DFT results

With SCAN, we obtain for C4H20B4Cl2P2O6 in P-1 a computed direct gap Eg,dir of 4.335 eV.
With DD-PBE0, we obtain for Rb3VSeTe3 in R3m (on the lattice of Rb3NbSeTe3) a computed direct gap Eg,dir of 1.857 eV.
With hybrid DFT (HSE06), we obtain for K2SF2Cl4 in I4/mmm (on the lattice of K2SeF2Cl4) a computed direct gap Eg,dir of 3.158 eV and a harmonic mean of the directional hole effective masses of 1.758 m_0.
With SCAN+rVV10, we obtain for LaN (lanthanum mononitride) in P6_3/mmc a computed direct gap Eg,dir of 0.575 eV.
With TASK, we obtain for GaB2N2As in Fmm2 (on the lattice of AlB2N2As) a computed direct gap Eg,dir of 1.475 eV.
With B3LYP, we obtain for In2SeS in P-6m2 (+2% biaxial strain in the (0001) plane, other dimensions held) a computed direct gap Eg,dir of 1.280 eV.
With PBEsol+D3(BJ), we obtain for GeCl4 in C2/c a computed direct gap Eg,dir of 4.290 eV.
Calculations on Na3Ba3As2Bi in P-62m with hybrid DFT (HSE06) yield a computed direct gap Eg,dir of 1.276 eV and a harmonic mean of the directional hole effective masses of 0.305 m_0.